DFT results

compound, space group, theory, result
Ga2Al4P3Sb3, Pmm2, r2SCAN, unit cell volume 294.7 Å³; number of formula units Z 1
LiMgGa, P-62m, r2SCAN, unit cell volume (9 atoms) 159.3 Å³
Hf2ZrMoO8, P2, PET-OMat-S (machine-learned potential), unit cell volume 169.3 Å³; number of atoms in the cell 12
InGa2AlAs4, P-4m2, LDA, unit cell volume (8 atoms) 188.0 Å³
Cd2Sn2NAs3, C2, PET-OMat-S+D3(BJ) (machine-learned potential), unit cell volume 391.2 Å³; number of atoms in the cell 16
Sb2Sc2Se3STe2, Cm, r2SCAN+D3(BJ), unit cell volume 549.6 Å³; number of atoms in the cell 20
hawleyite (CdS), -, PET-OMat-S (machine-learned potential), unit cell volume 209.2 Å³; number of formula units Z 4; volume per atom 26.15 Å³
Mg2Rh6C, Fm-3m, SCAN+rVV10, unit cell volume (Z = 4) 476.4 Å³
B1 CdO, -, PBEsol, unit cell volume (8 atoms) 102.9 Å³; volume per atom 12.87 Å³
La4In3Ga, P4/mmm, r2SCAN, unit cell volume (8 atoms) 239.4 Å³
ThPdSn, F-43m, r2SCAN, unit cell volume 311.5 Å³; number of formula units Z 4; volume per atom 25.96 Å³
Y3Zn2Si, P4/mmm, r2SCAN, unit cell volume (Z = 1) 133.7 Å³; volume per atom 22.28 Å³
SiSe2, P3121, PBEsol, unit cell volume (9 atoms) 222.6 Å³
Li(CF4)3(PF6), P-1, r2SCAN+rVV10, unit cell volume 551.5 Å³; number of formula units Z 2
rock-salt AgCl, Fm-3m, GFN1-xTB (tight binding), unit cell volume (Z = 4) 173.7 Å³
WRuNi2, I4/mmm, LAK, unit cell volume 104.3 Å³; number of atoms in the cell 8